DFT results

r²SCAN + SOC gives chalcopyrite CuInS₂ a valence-band split-off energy of 0.056 eV, a valence-band spin splitting Δv of 0.00 meV, a spin splitting of the conduction band of 0.00 meV and a spin-splitting coefficient α for conduction electrons of 0.10 eV Å. r2SCAN meta-GGA gives Ca3(SeO4)(TeO3)2 (P21) a Te 5s PDOS per atom integrated over occupied states of 1.3, a band center ε_5s − E_VBM of occupied Te states of -7.63 eV, a Te 5p PDOS per atom integrated over occupied states of 1.9, a band center ε_5p − E_VBM of occupied Te states of -3.61 eV, a Se 4p PDOS per atom integrated over occupied states of 1.4 and a band center ε_4p − E_VBM of occupied Se states of -5.84 eV. r2SCAN meta-GGA predicts that YNi₂Si₃ (I4/mmm, #139) has an EFG Vzz (Y) of 1.56 ×10²¹ V/m² and an EFG asymmetry parameter η at the Y site of 0.00. r2SCAN meta-GGA predicts that YbB2O4 (Pbcn) has a 1D u_rms(Yb) at 298 K of 0.090 angstrom, a 1D u_rms(B) at 298 K of 0.089 angstrom and a 1D u_rms(O) at 298 K of 0.107 angstrom. HSE06 hybrid DFT gives SrTa2Si2C (P4/mmm) an elastic stiffness coefficient c33 of 223.3 GPa, an elastic stiffness coefficient c44 of 85.33 GPa, a ν_VRH of 0.278, a longitudinal wave speed cL in a polycrystal of 5.551 km s⁻¹, a polycrystalline transverse sound velocity of 3.078 km s⁻¹ and a Debye temperature from elastic constants of 391.4 K. r2SCAN meta-GGA gives a self-trapped electron in TmAcWO₆ (P312, #149) a stabilisation energy of the self-trapped state of 0.66 eV, a level position below the CBM of 1.69 eV and a distortion energy E_dist of 1.03 eV. r2SCAN meta-GGA predicts that pyrite-type OsTe₂ has a compression modulus of 140 GPa. r2SCAN meta-GGA gives NdCrS₃ (Pnma, #62) (remark: 4f levels left out) an energy above the convex hull of 0.0 meV/atom, a mass per unit volume of 5.06 g/cm^3 and a total mag. moment w/o 4f contribution of 0.00 μB per formula unit.